[DFT-r2SCAN] KAsF6 [R-3m, No. 166]: zz component of the K electric-field-gradient tensor in its principal axis system = 0.45 ×10²¹ V/m², asymmetry parameter η of the K EFG tensor = 0.00, absolute value of the nuclear quadrupole coupling constant of potassium = 0.656 MHz, highest zero-field quadrupole resonance frequency of the K nuclei = 0.328 MHz, zz component of the As electric-field-gradient tensor in its principal axis system = -0.40 ×10²¹ V/m², asymmetry parameter η of the As EFG tensor = 0.00
[r2SCAN with HSE06 band edges] RuTa–amorphous ZrO2 interface (remark: a learned potential made the glass; doubtful): Schottky barrier Φ_p = 3.789 eV
[DFT-r2SCAN] NiFeZrSc [P4mm, No. 99]: hyperbolic bandwidth = 0.00 eV, average imaginary part of the interband relative permittivity (800–2500 nm) = 30
[DFT-r2SCAN] PdFeTi2Sb2 [I-42d, No. 122]: electron effective mass in the ab plane = 1.8 m_0, electron effective mass along the c axis = 2.0 m_0